With RPBE, we obtain for the (111) surface of YRu2B2 (space group Fddd) (remark: on (111), O next to Y, H to Ru) a RPBE dissociative adsorption energy of H2O (adjacent fragments) of -1.51 eV.